Simulation summary

* Pb5CdSn2S8 in #8, on the lattice of Pb5CdSn2Se8: HSE06 hybrid DFT calculated smallest direct gap 1.855 eV
* Ag2Ga2Al3 in #2: r2SCAN meta-GGA formation energy 0.08 eV per atom
* MgCd2Zn4Te7 in #160, neutral Mg-on-Zn antisite (site 1 of 4), 42-atom cell, from the pure elements: SevenNet-0 (machine-learned potential) formation energy -0.85 eV
* MgHg2CdTe4 in #121: r²SCAN+rVV10 rms displacement along one axis at 0 K (Mg) 0.064 Å, rms displacement along one axis at 0 K (Hg) 0.049 Å, rms displacement along one axis at 0 K (Cd) 0.050 Å, rms displacement along one axis at 0 K (Te) 0.044 Å